BiAu₂Sr₂ (Immm); r²SCAN; volume of the conventional unit cell 286.3 Å³; number of formula units Z 2
GaSbSe3 (Cc); MACE-MPA-0 (machine-learned potential); volume of the conventional unit cell 599.9 Å³; number of formula units Z 4
Sn₂ZrS₅Se (Cm); SCAN+rVV10; unit-cell volume (18 atoms) 428.8 Å³
AgSrAsO₄ (Cmcm); r2SCAN+D3(BJ)-ATM; cell volume V 421.4 Å³; number of atoms in the cell 28; volume per atom 15.05 Å³